PBEsol run on monoclinic BaN₆ (P2₁/m, monoclinic) finished: cell volume V = 221.3 Å³, number of formula units Z = 2
r²SCAN+D3(BJ) run on GaAlTeS2 (Cmc21) finished: cell volume V = 455.8 Å³, number of atoms in the cell = 20
r2SCAN run on monoclinic W₄Nb₄AuBi₉O₃₆ (Pm, monoclinic) finished: cell volume V = 743.6 Å³, number of atoms in the cell = 54
revTPSS run on tetragonal V₅Ge (P4₂/mmc, tetragonal) finished: cell volume V (24 atoms) = 315.1 Å³
MACE-MPA-0 (machine-learned potential) run on cubic PbFe₃ (Fm3̄m, cubic) finished: cell volume V = 235.4 Å³, number of atoms in the cell = 16
rMS-RPBEl run on ScInZr2B4 (Cmmm) finished: cell volume V (16 atoms) = 238.5 Å³
r2SCAN run on tetragonal Al₃CuNd (I4mm, tetragonal) finished: cell volume V (Z = 2) = 188.6 Å³
r2SCAN run on tetragonal Pd₂LuCa (P4/mmm, tetragonal) finished: cell volume V (4 atoms) = 83.68 Å³, volume per atom = 20.92 Å³
PET-OMAD-S (machine-learned potential) run on rhombohedral Pd₈PtBa₃ (R3̄m, rhombohedral) finished: cell volume V (hexagonal axes) = 710.8 Å³, number of atoms in the cell = 36
r²SCAN+rVV10 run on tetragonal CuMn₂RbAs₂ (P4/nmm, tetragonal) finished: cell volume V = 251.2 Å³, number of formula units Z = 2, volume per atom = 20.93 Å³
r²SCAN+rVV10 run on orthorhombic HfInCuTe₂Se (Cmcm, orthorhombic) finished: cell volume V (Z = 4) = 603.8 Å³
PBEsol run on tetragonal Nb₅Se₄ (I4/m, tetragonal) finished: cell volume V (18 atoms) = 330.8 Å³